DFT results

At the r2SCAN+rVV10 level, LaBr<sub>2</sub>Cl (space group P2<sub>1</sub>/m) shows a formation energy of -2.49 eV/atom.
At the PBE level, Pd2SnPo (space group P-6m2) shows a formation energy of -0.38 eV/atom.
At the r2SCAN level, NaAl(BF<sub>4</sub>)F<sub>3</sub> (space group R3) shows a formation energy of -3.31 eV/atom.
According to LDA, HfZr<sub>2</sub>NbN<sub>4</sub> (hafnium zirconium niobium nitride) (space group P-6m2) has a formation energy of -1.99 eV/atom.